Calculated properties

When the (110) surface of Co3Bi2S2 (I213) is calculated with r2SCAN (remark: on the second side of (110), C next to Co, O to Bi and Co), the dissociative adsorption barrier of gas-phase CO$_{2}$ (r2SCAN) is 0.57 eV, the r2SCAN activation energy for dissociation of adsorbed CO$_{2}$ is 1.04 eV, the TS energy for CO$_{2}$ bond scission calculated with the r2SCAN meta-GGA is 0.57 eV and the final-state energy for CO$_{2}$ dissociation onto adjacent sites (r2SCAN) is -0.25 eV.